Simulation summary

r2SCAN+U+rVV10 gives monoclinic PtMnCl6 (space group C2, #5) an in-plane hole mass of 4.5 m₀, a m_h* (DOS) of 3.8 m₀, an effective density of states in the valence band at 300 K of 1.8e+20 cm⁻³, an energy separation to the next valence band of the same spin of 0.10 eV and a depth of the opposite-spin valence-band top below the VBM of 0.57 eV.